Computed values

When orthorhombic perovskite calcium titanate is calculated with r2SCANh, the electronic part of the relative permittivity (ε$_{el}$) is 5.23, the minimum optical phonon frequency at q = 0 is 5 cm-1 and the highest zone-centre phonon wavenumber with the longitudinal-optical (LO) correction is 832 cm-1. When it is measured, the electronic permittivity is 6 (square of refractive index).
When monoclinic SnGe$_2$O$_6$ (C2/c, no. 15) is calculated with r²SCAN, the electronic part of the relative permittivity (ε$_{el}$) is 3.29, the ionic contribution to the dielectric constant is 4.64, the index of refraction is 1.81, the optical birefringence is 0.008, the electronic zero-frequency reflectivity R(0) is 0.084 and the electronic polarisability is 12.4 Å³ per formula unit.
When orthorhombic CrSbF$_4$ (Pmn2$_1$, no. 31) is calculated with HSE, the electronic part of the relative permittivity (ε$_{el}$) is 4.07, the index of refraction is 2.02, the optical birefringence is 0.511, the electronic zero-frequency reflectivity R(0) is 0.114 and the electronic polarisability is 12.3 Å³ per formula unit.
When AgSb2O6 (C2/m) is calculated with HSE, the electronic part of the relative permittivity (ε$_{el}$) is 5.09, the index of refraction is 2.26, the optical birefringence is 0.433, the electronic zero-frequency reflectivity R(0) is 0.149 and the electronic polarisability is 15.8 Å³ per formula unit.